We ran DFT (PBEsol) on Ni7Ru intermetallic [Im-3m] and found that its cell volume (16 atoms) is 175.3 Å³.
When scheelite-type ZrGeO4 is calculated with PET-OMAD-S (machine-learned potential), the unit-cell volume is 249.3 Å³, the number of formula units Z is 4 and the volume per atom is 10.39 Å³.
When Ru3Se5F2 [P21] is calculated with r²SCAN+rVV10, the conventional cell volume is 1329 Å³ and the number of atoms in the cell is 80.
We ran r2SCAN meta-GGA on scandium rhodium germanide (Sc2RhGe2) [P4/mbm] and found that its unit-cell volume (10 atoms) is 173.9 Å³ and its volume per atom is 17.39 Å³.
When Zn3AlAsSe3 [C2221] is calculated with r2SCAN meta-GGA, the conventional cell volume (Z = 4) is 738.6 Å³.
When lutetium copper iron oxide (LuCuFeO4) [Cm] is calculated with r²SCAN+U, the unit cell volume (14 atoms) is 168.0 Å³.
We ran DFT (PBEsol) on Cd4HgS4Se [R3m] and found that its cell volume (hexagonal axes, 30 atoms) is 764.7 Å³ and its volume per atom is 25.49 Å³.
When GeSb2Te4 [I-4m2] is calculated with DFT (PBE), the unit cell volume is 450.4 Å³, the number of atoms in the cell is 14 and the volume per atom is 32.17 Å³.
When NaTi7V7O24(SO4) [P1] is calculated with r²SCAN+U, the volume of the unit cell is 540.8 Å³ and the number of formula units Z is 1.
We ran r2SCAN meta-GGA on lead tungsten nitride (Pb3WN4) [I-43m] and found that its unit cell volume is 279.7 Å³ and its number of formula units Z is 2.
When strontium manganese chromium oxide (Sr2MnCrO6) [P4/mmm] is calculated with PET-OMat-S (machine-learned potential), the volume of the conventional unit cell (10 atoms) is 115.9 Å³.
When titanium vanadium carbide (TiVC2) [R-3m] is calculated with DFT (PBEsol), the unit cell volume (hexagonal axes) is 111.3 Å³ and the number of atoms in the cell is 12.
We ran MACE-MPA-0 (machine-learned potential) on hafnium niobium oxide (HfNbO4) [R-3m] and found that its unit cell volume (hexagonal axes) is 193.8 Å³ and its number of formula units Z is 3.
When gamma-Ca2SiO4 [Pnma] is calculated with DFT-LDA, the unit cell volume (Z = 4) is 366.5 Å³.
When ThAu [Cmcm] is calculated with r2SCAN meta-GGA, the unit cell volume is 210.8 Å³, the number of atoms in the cell is 8 and the volume per atom is 26.35 Å³.
When CrAs [Pnma] is calculated with r2SCAN meta-GGA, the volume of the unit cell is 133.7 Å³ and the number of formula units Z is 4.